Computed values

ScHf$_3$N$_4$ (Pm$\bar{3}$m) was studied in DFT-PBEsol, where its cell volume V equals 90.42 Å³ and its number of formula units Z equals 1.
Co3PtSi8 (Pm-3m) was studied in PET-OMAD-S (machine-learned potential), where its unit cell volume (12 atoms) equals 159.2 Å³.
Within HSEsol, GeSe2 (Fdd2) is found to have a cell volume V (72 atoms) of 2107 Å³ and a volume per atom of 29.26 Å³.
Within r2SCAN+rVV10, Cu3VS3 (Imm2) is found to have a volume of the conventional unit cell (14 atoms) of 232.1 Å³.
Within Stillinger-Weber (force field), Cd2HgSTe2 (Imm2) is found to have a volume of the conventional unit cell (Z = 2) of 368.3 Å³.
K$_2$BaCd$_2$Te$_4$ (C2/m) was studied in DFT-PBEsol, where its unit-cell volume equals 669.1 Å³ and its number of formula units Z equals 2.
Within DFT-PBEsol, NbMo (Cmmm) is found to have a cell volume V (Z = 2) of 64.94 Å³.
Within SevenNet-0 (machine-learned potential), LuCdSn (F$\bar{4}$3m) is found to have a unit cell volume (Z = 4) of 322.9 Å³.
BaCaSbF (P4/nmm) was studied in BEEF-vdW, where its volume of the unit cell (Z = 2) equals 247.3 Å³ and its volume per atom equals 30.91 Å³.
Tl2InScF6 (Fm-3m) was studied in DFT-PBEsol, where its cell volume (Z = 4) equals 738.9 Å³ and its volume per atom equals 18.47 Å³.
Within r2SCAN+D3, Na$_3$Bi$_3$O$_8$ (Pm) is found to have a conventional cell volume of 194.9 Å³, a number of atoms in the cell of 14 and a volume per atom of 13.92 Å³.
Zr$_3$TiO$_8$ (I$\bar{4}$2m) was studied in MACE-MPA-0 (machine-learned potential), where its conventional cell volume equals 277.1 Å³, its number of atoms in the cell equals 24 and its volume per atom equals 11.55 Å³.
Within DFT-r2SCAN, Na2B12H12 (P21/c) is found to have a unit cell volume of 511.2 Å³ and a number of atoms in the cell of 52.
In7GaNSb7 (Cm) was studied in DFT-r2SCAN, where its cell volume equals 999.2 Å³, its number of formula units Z equals 2 and its volume per atom equals 31.23 Å³.
Nb$_6$FeSn (Pm$\bar{3}$) was studied in DFT-r2SCAN, where its unit cell volume equals 141.4 Å³ and its number of atoms in the cell equals 8.
MgPtPd$_2$ (P4/mmm) was studied in MS-PBEl, where its unit-cell volume equals 59.99 Å³, its number of formula units Z equals 1 and its volume per atom equals 15.00 Å³.
HfMnFe4 (F-43m) was studied in DFT-r2SCAN, where its unit-cell volume (Z = 4) equals 321.1 Å³.
Within DFT-HSE06, LaZnGa$_3$ (I$\bar{4}$m2) is found to have a conventional cell volume (10 atoms) of 200.2 Å³ and a volume per atom of 20.02 Å³.
NiFe$_3$O$_6$ (P2$_1$) was studied in r2SCAN+U, where its conventional cell volume equals 199.2 Å³ and its number of formula units Z equals 2.
Within r2SCAN+rVV10, TlCoPt$_3$O$_8$ (R$\bar{3}$m) is found to have a unit cell volume (hexagonal axes, Z = 3) of 604.9 Å³ and a volume per atom of 15.51 Å³.
Ga$_5$ScN$_6$ (Cm) was studied in PET-OMat-S (machine-learned potential), where its unit cell volume equals 293.5 Å³ and its number of formula units Z equals 2.
ferroelectric LiTaO$_3$ was studied in SevenNet-l3i5+D3(BJ) (machine-learned potential), where its cell volume V (hexagonal axes, Z = 6) equals 318.7 Å³.
Within PET-MAD-S 1.6 (machine-learned potential), HfZr3N4 (P-6m2) is found to have a unit cell volume of 95.21 Å³ and a number of formula units Z of 1.
Within r2SCANh, PrY$_2$H$_6$ (Immm) is found to have a unit cell volume of 225.7 Å³ and a number of formula units Z of 2.
Within MACE-MPA-0+D3(BJ) (machine-learned potential), Ba$_2$MgSeO$_6$ (Fm$\bar{3}$m) is found to have a cell volume of 513.8 Å³, a number of atoms in the cell of 40 and a volume per atom of 12.85 Å³.
Within DFT-r2SCAN, Ta$_2$WMo$_2$Si$_3$ (Ibam) is found to have a volume of the unit cell of 475.5 Å³, a number of formula units Z of 4 and a volume per atom of 14.86 Å³.
InGaSbAs (R3m) was studied in SevenNet-l3i5 (machine-learned potential), where its volume of the unit cell (hexagonal axes) equals 361.2 Å³, its number of atoms in the cell equals 12 and its volume per atom equals 30.10 Å³.
WSTe (P$\bar{3}$m1) was studied in r2SCAN+rVV10, where its cell volume V equals 130.2 Å³ and its number of atoms in the cell equals 6.
Within DFT-PBEsol, Tl$_2$SnHg$_2$Te$_4$ (C2/m) is found to have a unit-cell volume of 566.9 Å³ and a number of atoms in the cell of 18.
La$_2$ThIr$_3$Cd$_3$ (Amm2) was studied in PET-OMat-S (machine-learned potential), where its volume of the conventional unit cell equals 418.3 Å³ and its number of formula units Z equals 2.
rock salt SrTe (Fm$\bar{3}$m) was studied in DFT (LDA), where its unit-cell volume equals 277.9 Å³ and its number of atoms in the cell equals 8.
Within DFT-HSE06, CoPt$_2$Zn (P4mm) is found to have a volume of the conventional unit cell (4 atoms) of 57.51 Å³.